First-principles data

| formula | symmetry | method | formation energy relative to the convex hull [meV per atom] | N(EF) [per eV per atom] | bare Sommerfeld coefficient [mJ/(mol K²)] | crystal density [g/cm3] |
|---|---|---|---|---|---|---|
| Ho3Pd4Ge4 | No. 71 | r²SCAN | 0.0 | 0.57 | 14.9 | 9.94 |